Compound & Space group & System & Theory & Band-gap energy of the bands employed, from HSE06 with spin-orbit coupling (SOC) [eV] \\
\hline
AgZnGaSe3 & Cm, #8 & - & r²SCAN's bands fitted to HSE06's (with spin-orbit coupling) & 1.14 \\
CuAu2TaTe4 & P-42m, #111 & temperature: 600, bands: hse06, carriers: electrons, doping: 19 & r²SCAN's bands fitted to HSE06's (with spin-orbit coupling) & 1.40 \\
Bi2OSe2 & C2/m, #12 & - & r²SCAN's bands fitted to HSE06's (with spin-orbit coupling) & 1.11 \\
InSbSi2Te6 & R3, #146 & temperature: 600, bands: hse06, carriers: electrons, doping: 19 & r²SCAN's bands fitted to HSE06's (with spin-orbit coupling) & 0.90 \\